DFT results

Calculations on Ca$_2$Pt$_2$Zn$_{15}$ (space group R$\bar{3}$m) with r2SCAN yield a calculated band gap E$_g$ of 0.00 eV.